DFT results

r²SCAN predicts that CrV in #221 has a conventional cell volume (Z = 1) of 24.26 Å³.
r²SCAN+rVV10 predicts that rubidium dimolybdate (Rb2Mo2O7) in #14 has a conventional cell volume of 332.9 Å³ and a number of atoms in the cell of 22.
GGA-PBEsol predicts that ilmenite FeTiO3 in #148 has a conventional cell volume (hexagonal axes) of 302.5 Å³, a number of formula units Z of 6 and a volume per atom of 10.08 Å³.
r²SCAN gives Na6Rb3SbAs2O12 in #23 a conventional cell volume (48 atoms) of 771.7 Å³ and a volume per atom of 16.08 Å³.
GGA-PBEsol predicts that Cd3SSeTe in #44 has a conventional cell volume of 346.8 Å³, a number of atoms in the cell of 12 and a volume per atom of 28.90 Å³.
r²SCAN predicts that InV4C2S in #187 has a conventional cell volume of 97.68 Å³, a number of formula units Z of 1 and a volume per atom of 12.21 Å³.
r²SCAN gives AlInNSb in #115 a conventional cell volume (Z = 2) of 163.4 Å³.
SevenNet-0 (machine-learned potential) predicts that InScGaAlS6 in R3 has a conventional cell volume (hexagonal axes) of 599.4 Å³ and a number of formula units Z of 3.
PBE+D3 gives cerium phosphide (CeP) in #225 a conventional cell volume (Z = 4) of 190.3 Å³.
optB86b-vdW predicts that AlMo3Zr3Ta in #146 has a conventional cell volume (hexagonal axes, 24 atoms) of 434.8 Å³.
r²SCAN gives AlZn3Sr2 in #8 a conventional cell volume of 288.8 Å³, a number of atoms in the cell of 12 and a volume per atom of 24.07 Å³.
OFR2 predicts that niobium (Nb) in #227 has a conventional cell volume (24 atoms) of 441.3 Å³.
SevenNet-0 (machine-learned potential) predicts that CsCuO2 in Cmcm has a conventional cell volume of 365.7 Å³ and a number of atoms in the cell of 16.
GGA-PBEsol predicts that ZrMgLiNaSe4 in #10 has a conventional cell volume of 171.2 Å³, a number of atoms in the cell of 8 and a volume per atom of 21.40 Å³.
r²SCAN predicts that Sn3Ge in #33 has a conventional cell volume of 511.0 Å³ and a number of formula units Z of 4.
PET-OMAD-S (machine-learned potential) predicts that ordered W0.25Mo0.75 in #123 has a conventional cell volume of 61.69 Å³ and a number of atoms in the cell of 4.
r²SCAN+rVV10 predicts that Pb3GeSe4 in #160 has a conventional cell volume (hexagonal axes) of 678.2 Å³ and a number of formula units Z of 3.
PBE0 gives lithium iodate (LiIO3) in #173 a conventional cell volume of 135.5 Å³ and a number of atoms in the cell of 10.
PET-OMAD-S (machine-learned potential) gives In2NP in #156 a conventional cell volume (4 atoms) of 80.71 Å³.
GGA-PBEsol predicts that PdZnSc2 in #225 has a conventional cell volume of 283.6 Å³ and a number of formula units Z of 4.
LDA predicts that TaCs3O8 in #121 has a conventional cell volume (Z = 2) of 412.9 Å³.
r²SCAN predicts that MnCsPO4 in #147 has a conventional cell volume of 243.0 Å³ and a number of formula units Z of 2.
r²SCAN+rVV10 gives BaAu2SiSeS3 in P1 a conventional cell volume (8 atoms) of 198.1 Å³.
HSE predicts that CdGePBi in #24 has a conventional cell volume (16 atoms) of 446.5 Å³.
rSCAN gives PtTiY in #129 a conventional cell volume (Z = 2) of 129.1 Å³.
GGA-PBEsol predicts that Zr5As3O in #193 has a conventional cell volume (18 atoms) of 299.0 Å³ and a volume per atom of 16.61 Å³.
GFN1-xTB (tight binding) predicts that Ge2SiC in #115 has a conventional cell volume of 71.82 Å³, a number of formula units Z of 1 and a volume per atom of 17.96 Å³.
SevenNet-l3i5 (machine-learned potential) predicts that B4P3N in P63mc has a conventional cell volume of 164.6 Å³ and a number of atoms in the cell of 16.
r²SCAN predicts that Rb2HfO4 in #63 has a conventional cell volume (Z = 4) of 493.1 Å³.
MACE-MPA-0 (machine-learned potential) predicts that Ag3Sb in Pmmn has a conventional cell volume of 160.6 Å³ and a number of formula units Z of 2.
r²SCAN gives Sn5MgSe6 in #12 a conventional cell volume (24 atoms) of 636.2 Å³.
GGA-PBEsol gives rock-salt MgSe in Fm-3m a conventional cell volume of 161.9 Å³ and a number of atoms in the cell of 8.